formula  symmetry  functional  remark  magnetic moment [μB/formula unit]
InMnI₃  C2/m, no. 12  TM  another spin order may be lower  5.0
Gd₃Tm₃AuBi₂  P6̄2m, no. 189  r²SCAN  4f moments left out  26.43
HfFeIr₂  P4/mmm, no. 123  LDA  another spin order may be lower  1.50
cubic Sr2NiWO6  Fm-3m  LDA+U  other calculations of this phase find no net moment  2.00
BaAgGe  R32, no. 155  r²SCAN  -  0.00
Y₆Al₂O  Fm3̄m, no. 225  r²SCAN  -  0.00
CuBF₄  I4̄, no. 82  r²SCAN  -  0.00
Mn₃Ti₂O₈  C2/m, no. 12  r²SCAN  -  0.00
Ti₂SbS₆  C2/m, no. 12  r2SCAN+rVV10  -  0.00
KMgAs  P4/nmm, no. 129  r2SCANh  -  0.00
Ca₁₅PdO₁₆  P4₂/mmc, no. 131  r2SCAN0  -  0.00
NbTeIBr₂  P2/c, no. 13  r2SCAN+rVV10  -  0.00
Sr₂NiF₆  P3̄m1, no. 164  PBEsol  another spin order may be lower  2.00
CsCl-type CuZr  -  PBE  doubtful  0.4
Eu₃Co₆Al₂  Im3̄m, no. 229  PBE+U  another spin order may be lower  15.43
MgTa₃C₄  Pm3̄m, no. 221  r²SCAN  -  0.00
HgCd₃Te₄  I4̄2m, no. 121  HSEsol  -  0.00
Li₆MgU₂O₇N₂  C2/m, no. 12  r²SCAN  -  0.00
LuBi3O4Cl4  Amm2  r2SCAN+D4  -  0.00
NiZnGa₄  I4/mcm, no. 140  r2SCAN+rVV10  -  0.00
Y₅Ge₆  Cmmm, no. 65  r²SCAN  -  0.00
NdTaN₂  P6₃/mmc, no. 194  PBE  4f moments left out  0.00
Ga₄O₅  Pc, no. 7  r²SCAN  -  0.00
Cu2ZnSnTe3Se  P1  r2SCAN+rVV10  -  0.00